First-principles data

| Crystal | Space group | System | Functional | Remark | Result |
|---|---|---|---|---|---|
| Al2Ge2In | P-3m1 | - | DFT (r2SCAN) | - | unscreened Drude ħω_p 4.93 eV; smallest principal Drude plasma energy ħω_p 4.87 eV; lowest plasmon energy ħω_pl 14.28 eV; solar absorptance at zero transmittance 41 %; visible light transmission (VLT) through a 10 nm film 10 %; width of the hyperbolic region 0.00 eV |
| Ni5Rh4Zn | C2/m | - | DFT (r2SCAN) | - | density of states at the Fermi level 1.03 per eV per atom |
| TiWAl10 | P312 | +1% biaxial strain in the (0001) plane | DFT (r2SCAN) | doubtful | maximum local spin moment 0.762 μB; E_strain 2.512 meV/atom; average in-plane stress (tensile positive) 2.513 GPa |
| AgLa5S8 | I-4 | (100)-plane biaxial strain: +1.6% | DFT (r2SCAN) | - | theoretical smallest direct gap 2.247 eV |
| CdCl4Rb2 | I4/mmm | Cd(Rb) | r2SCAN+rVV10 with HSE06 band edges | - | full width at half maximum of the emission band at 300 K for hole capture at charge -1 0.60 eV |
| triclinic Mg2O7V2 | - | - | DFT (r2SCAN) | - | elastic tensor component C44 37.2 GPa; elastic tensor component C55 47.8 GPa; elastic tensor component C66 54.2 GPa; elastic tensor component C14 6.4 GPa; elastic tensor component C15 3.6 GPa; elastic tensor component C16 8.1 GPa |
| Ba3Ga2In2 | Immm | - | DFT (r2SCAN) | - | (ρλ)_max (worst transport axis) 527 ×10⁻¹⁶ Ω m² |
| AgCo3(HPO4)2(PO4) | C2/c | - | r2SCAN+U | - | electric field gradient (EFG) Vzz at silver nuclei 7.82 ×10²¹ V/m²; EFG asymmetry parameter η at the Ag site 0.65; electric field gradient (EFG) Vzz at hydrogen nuclei 1.48 ×10²¹ V/m²; EFG asymmetry parameter η at the H site 0.31; abs(CQ) for H 0.102 MHz; frequency of the uppermost H NQR line 0.085 MHz |
| double perovskite La2NiO6Ti | - | V(La)^{×}, La-rich | r2SCAN+U | - | change in total magnetic moment 3 μB |
| monoclinic O3W | P21/c | Mo(W), Wyckoff position 4e at (0.47, 0.53, 0.72) | r2SCAN with HSE06 band edges | - | (2+/0) level relative to the valence band maximum 0.63 eV; (2+/0) level's depth below the conduction band minimum 2.27 eV |
| a-ZrO2 with a Ru3Ag metal gate | - | - | r2SCAN with HSE06 band edges | a learned potential made the glass; doubtful | p-type barrier height 3.72 eV |
| NbVPd14 | P4/mmm | - | DFT (r2SCAN) | - | electric field gradient (EFG) Vzz at niobium nuclei -1.73 ×10²¹ V/m²; EFG asymmetry parameter η at the Nb site 0.00; abs(CQ) for Nb 13.4 MHz; frequency of the uppermost Nb NQR line 2.24 MHz; electric field gradient (EFG) Vzz at vanadium nuclei 1.60 ×10²¹ V/m²; EFG asymmetry parameter η at the V site 0.00 |
| Ba2LaO6Ta | C2/m | (11-1) face, top layer O, then LaTaO2, from the bulk band edges | hybrid DFT (HSE06) | - | VBM depth below vacuum 5.9 eV |
| MgMn3O8Zn2 | P1 | - | r2SCAN+U | - | bulk modulus 148 GPa |
| Ge2Ni2Y | P4/nmm | - | DFT (r2SCAN) | - | small-sphere absorption in water over the 400–700 nm range 22 μm²/μm³; small-sphere absorption in water over the 700–1350 nm range 6.6 μm²/μm³ |
| GeSe4Sr3 | Pmm2 | - | r2SCAN+rVV10 shifted to the HSE06 gap | - | theoretical onset energy in excess of the band gap Eg 0.04 eV; 589 nm absorption coefficient due to k-conserving transitions 8.2 per μm; ideal solar cell efficiency for a 0.5 μm thick absorber with direct absorption only 27.4 % |